First-principles data

According to TASK, MgZn3STe3 (Amm2) has an electron effective mass of 0.20 electron masses.

At the DFT-r2SCAN level, NiGaAlO4 (P4122) shows a shear modulus of 105 GPa and a Young's modulus of 272 GPa.

At the DFT-r2SCAN level, YInSi (Cmcm) shows an electrons per atom (filled shells, Si 3p) of 2.9 and a band centre from the Fermi level (filled shells, Si 3p) of -3.61 eV.

At the B3LYP level, La4Cu6MnS10 (P-1) (r²SCAN-relaxed geometry) shows a computed least direct gap of 2.90 eV.

According to rev-vdW-DF2, sudovikovite (PtSe2) (+2.25% equibiaxial strain in (0001), other strain components zero) has a lowest optical phonon at the zone centre (negative if imaginary) of 152.1 cm⁻¹.

At the DFT-r2SCAN level, Nb6Ni8Sn9 (F-43m) shows a formation energy of -0.26 eV per atom.

At the DFT-r2SCAN level, Mg3Pd4Au (Pmmm) shows a plasma frequency of 5.31 eV, a rms Fermi velocity of 9.03 ×10⁵ m/s, a resistivity times mean free path of 16.6 ×10⁻¹⁶ Ω m², a lowest plasma frequency of 4.62 eV, a highest plasma frequency of 5.86 eV and a resistivity times mean free path along best axis of 14.0 ×10⁻¹⁶ Ω m².

According to DFT-r2SCAN, Rb3Ge4 (Immm) has a density of 3.89 g/cm³, an energy above competing phases of 57 meV/atom, a cohesive energy of 2.72 eV/atom and a states at Fermi level of 0.37 per eV per atom.

At the r²SCAN with HSE06 band edges level, Ag on Ta's site in Ag2Ta4O11 (R-3c) (site 6b at 0 0 0, in equilibrium with the phases into which the crystal would decompose) shows a formation energy with Fermi level at valence band top (charge -3) of 8.17 eV and a formation energy with Fermi level at valence band top (charge -4) of 10.30 eV.

At the DFT-r2SCAN level, orthorhombic Cu2GeSe3 shows a states at the Fermi level of 0.12 per eV per atom.

At the the RPA on formation and cohesion (on r²SCAN's orbitals) level, SbSiTe3 (R-3) shows a cohesive energy by the RPA of 2.89 eV per atom and a formation energy by the RPA of -0.12 eV per atom.

At the DFT-r2SCAN level, YScAu6 (Pmm2) shows a nearest neighbours (Au–Au) of 2.88 Å, a nearest neighbours (Sc–Au) of 2.89 Å and a nearest neighbours (Y–Au) of 2.97 Å.

According to DD-r²SCANH with spin-orbit coupling, CuCd2GaTe4 (I-42m) has a computed band gap of 1.10 eV.

At the DFT-r2SCAN level, BaLaPt8B2 (P6/mmm) shows a computed band gap of 0.00 eV.

According to DFT-r2SCAN, La2YNi (Pnma) has a formation energy of -0.16 eV per atom.

At the DFT-r2SCAN level, ordered Li3Mg1.5Zn0.5 (P21/m) shows a reflectance (450 nm) of 79 %, a reflectance (550 nm) of 77 %, a reflectance (633 nm) of 70 % and a reflectance (650 nm) of 70 %.